Calculated properties

crystal	symmetry	method	remark	net moment [μB/formula unit]
Nb$_3$V$_2$Ge	C2	DFT (r2SCAN)	-	0.00
MgCdO$_2$	Pmc2$_1$	hybrid DFT (HSE06)	-	0.00
Gd$_3$SnO	Pm$\bar{3}$m	optPBE-vdW	other calculations of this phase find no net moment	21.08
MnTiO$_4$	P2$_1$/c	r2SCAN+U	-	0.00
ThNiIn	P$\bar{6}$2m	DFT (r2SCAN)	-	0.00
Fe$_6$AlSi	Fm$\bar{3}$m	DFT (r2SCAN)	-	14.68
MoReS$_3$Te	P3m1	SCAN	another spin order may be lower	0.54
V2CrCo6Ni3	R-3m	DFT (PBE)	another spin order may be lower	1.78
Eu5Pd2	C2/c	DFT (PBEsol)	-	35.94
Sr$_3$BiO$_5$	P1	DFT (r2SCAN)	-	0.00
Ni$_8$RhS$_8$	Fm$\bar{3}$m	DFT (r2SCAN)	-	3.68
thallium(I) borohydride	P4/nmm	DFT (r2SCAN)	-	0.00
CuIn$_{11}$W$_{12}$O$_{48}$	Fmmm	r2SCAN+U	the magnetic order is undecided	10.00
LaFe5	P6/mmm	vdW-DF-C09	-	9.43
Sc2HfS4	Cmmm	DFT (r2SCAN)	-	0.00
Cs$_2$PoO$_3$	P321	DFT (r2SCAN)	-	0.00
SrMn$_2$As$_2$	P$\bar{3}$m1	LDA (VWN)	not the ground state	4.45
CaZnBr4	Pnma	r2SCAN+rVV10	-	0.00
Co$_5$Cu$_2$	C2/m	N12	another spin order may be lower	7.57
nickel chromate	Cmcm	hybrid DFT (HSE06)	-	0.00
Cu$_2$VO$_3$(AsO$_4$)	Cm	r2SCAN+U+rVV10	-	0.00
Pb$_3$(PF$_6$)F$_5$	P1	DFT-LDA	-	0.00
Sr3Ga2As4	C2/c	DFT (r2SCAN)	-	0.00
Cs$_2$RhF$_6$	P$\bar{3}$m1	DFT (PBEsol)	another spin order may be lower	1.00